First-principles data

We ran PET-OMat-S (machine-learned potential) on Y2Al (Pnma) and found that its cell volume is 319.1 Å³ and its number of atoms in the cell is 12.
When Zn3AsBr2Cl (Pm) is calculated with PET-OMAD-S (machine-learned potential), the cell volume is 187.5 Å³, the number of formula units Z is 1 and the volume per atom is 26.79 Å³.
When Mn2CoPt2Ni (P4mm) is calculated with MACE-MPA-0 (machine-learned potential) (remark: not the ground state), the cell volume (Z = 1) is 82.54 Å³ and the volume per atom is 13.76 Å³.
When TiW8Si (Cmmm) is calculated with r2SCAN, the cell volume is 310.6 Å³ and the number of formula units Z is 2.
When NiAu2Zn (I-4m2) is calculated with BEEF-vdW, the cell volume (8 atoms) is 125.3 Å³.
We ran PBEsol on InGa2B2Bi5 (R3m) and found that its cell volume (hexagonal axes, 30 atoms) is 844.3 Å³.
We ran r2SCAN on SrZnSi (P6_3/mmc) and found that its cell volume is 143.0 Å³ and its number of formula units Z is 2.
When SrCuMn2F8 (Cmmm) is calculated with r2SCAN (remark: doubtful), the cell volume is 337.3 Å³, the number of atoms in the cell is 24 and the volume per atom is 14.06 Å³.
When RbHI2 (I4/mcm) is calculated with r2SCAN, the cell volume is 611.2 Å³, the number of formula units Z is 4 and the volume per atom is 38.20 Å³.
When Cd4Mg2S3Se3 (P3m1) is calculated with PBEsol, the cell volume (Z = 1) is 307.5 Å³.
When Ag2Te (P2_12_12_1) is calculated with PBEsol, the cell volume is 264.5 Å³ and the number of atoms in the cell is 12.
When NaSn2Sb2 (C2/m) is calculated with r2SCAN, the cell volume (Z = 2) is 311.1 Å³ and the volume per atom is 31.11 Å³.
We ran PBEsol on CuGe4 (P3121) and found that its cell volume (Z = 3) is 261.7 Å³.
We ran r2SCAN on Mo2CoIr (Pmm2) and found that its cell volume is 56.16 Å³ and its number of atoms in the cell is 4.
We ran HSE06 on Zn2FeSbO6 (R3) and found that its cell volume (hexagonal axes) is 318.3 Å³ and its number of atoms in the cell is 30.
We ran r2SCAN on Sr3WCr2MnCu2 (P-3m1) and found that its cell volume is 969.8 Å³, its number of formula units Z is 4 and its volume per atom is 26.94 Å³.
We ran PBEsol+D3 on Cs2PbO3 (Cmc2_1) and found that its cell volume is 517.1 Å³ and its number of atoms in the cell is 24.
We ran r2SCAN+rVV10 on InCr2VS6 (R-3) and found that its cell volume (hexagonal axes) is 564.0 Å³ and its number of formula units Z is 3.
When Be3SiO4 (C222) is calculated with r2SCAN, the cell volume (Z = 4) is 272.3 Å³ and the volume per atom is 8.510 Å³.
We ran PET-MAD-S 1.6 (machine-learned potential) on MgZn3P2S (P4/mmm) and found that its cell volume is 131.4 Å³ and its number of formula units Z is 1.
We ran PBEsol on cubic BaCl2 (Fm-3m) and found that its cell volume is 376.9 Å³ and its number of atoms in the cell is 12.
When C2Si3 (Cm) is calculated with PET-MAD-S 1.6 (machine-learned potential), the cell volume (20 atoms) is 237.3 Å³.
We ran r2SCAN+rVV10 on RbNa2I3 (Immm) and found that its cell volume is 474.4 Å³ and its number of formula units Z is 2.
When LaCu2Al3 (P6/mmm) is calculated with MACE-MPA-0 (machine-learned potential), the cell volume is 107.3 Å³ and the number of formula units Z is 1.